Calculated properties

DFT (r2SCAN) run on Mg4Pd5Zn (space group P4/mmm) finished: E_form = -0.69 eV per atom
r²SCAN+rVV10 run on KAlTe2 (space group C2/c) finished: E_form = -0.94 eV per atom
DFT (r2SCAN) run on Ta4NbW4 (space group I4/mmm) finished: E_form = -0.06 eV per atom
PET-MAD-S 1.6 (machine-learned potential) run on Mo6CuAl (space group Pm-3) finished: E_form = -0.05 eV per atom
MS-PBEl run on NiSi2 (space group Pnnm) finished: E_form = -0.16 eV per atom; vs lab value: NiSi2 (CaF2 type, Fm-3m): formation enthalpy = -20.7 kcal/mol
hybrid DFT (HSE06) run on CaTiCu2Ge (space group I-4m2) finished: E_form = -0.21 eV per atom
DFT-PBEsol run on Al5AsTe4 (space group Immm) finished: E_form = -0.23 eV per atom
PET-OMat-S (machine-learned potential) run on MnFeB8 (space group P2/m) finished: E_form = -0.22 eV per atom
DFT (r2SCAN) run on KNi4P2 (space group R-3m) finished: E_form = -0.45 eV per atom
r²SCAN+rVV10 run on CsAg2I3 (space group Pnma) finished: E_form = -0.79 eV per atom
DFT (r2SCAN) run on Ta4Nb2Ge3C3 (space group C2/c) finished: E_form = -0.56 eV per atom
DFT (r2SCAN) run on Co5B16 (space group Pmma) finished: E_form = -0.11 eV per atom
hybrid DFT (HSE06) run on AlB2N2As (space group P3m1) (remark: doubtful: it includes the strain energy of another functional's geometry) finished: E_form = -0.42 eV per atom
rMS-RPBEl run on Al4SiGe3P4 (space group Cm) (remark: doubtful: the cell isn't fully relaxed) finished: E_form = -0.37 eV per atom
DFT (r2SCAN) run on BaSc(PO4)2 (space group P-3m1) finished: E_form = -2.87 eV per atom
DFT (r2SCAN) run on Fe4Ni5Rh4 (space group I4/m) finished: E_form = -0.10 eV per atom